DFT results

alpha-Ba₂ZrF₈; r²SCAN; energy above hull 0.0 meV/atom; cohesive energy 5.74 eV/atom; density 5.31 g/cm³
Sn2O3 (C2/m); r²SCAN+rVV10; energy above hull 122 meV/atom; cohesive energy 4.73 eV/atom; density 6.06 g/cm³; formation energy with spin-orbit coupling -1.627 eV/atom
triclinic CsYSn₂Cl₈ (P1̄, #2); r²SCAN+rVV10; energy above hull 68 meV/atom; cohesive energy 3.75 eV/atom; density 3.31 g/cm³; formation energy with spin-orbit coupling -1.869 eV/atom
CaAlNpO6 (P-31c); r²SCAN; energy above hull 115 meV/atom; cohesive energy 5.98 eV/atom; density 5.70 g/cm³; formation energy with spin-orbit coupling -3.021 eV/atom
orthorhombic NaCaTaO₄ (Cmcm, #63); r²SCAN; energy above hull 75 meV/atom; cohesive energy 6.16 eV/atom; density 4.85 g/cm³; formation energy with spin-orbit coupling -2.952 eV/atom
rhombohedral UAmO₄ (R3̄m, #166); r²SCAN+U (remark: One compound that might be among its lowest competing phases, U9AmO20 (structure by analogy, space group P-1, with 30 atoms in its primitive cell), went uncalculated, so the energy above the hull may be too low); energy above hull 0.0 meV/atom
cubic Ba₂AgSb (Fm3̄m, #225); r²SCAN+rVV10; energy above hull 48 meV/atom; cohesive energy 3.47 eV/atom; density 5.95 g/cm³; formation energy with spin-orbit coupling -0.861 eV/atom
rhombohedral LaH₂Br (R3̄m, #166); r²SCAN+rVV10; energy above hull 0.0 meV/atom; cohesive energy 3.88 eV/atom; density 4.94 g/cm³